Compound	Symmetry	Theory	Remark	Result
InGaSc2N4	R3m	GGA-PBE	-	unit cell volume (hexagonal axes, 24 atoms) 343.0 Å³
VWO4	Imm2	HSE	doubtful	unit cell volume 217.2 Å³; number of atoms in the cell 12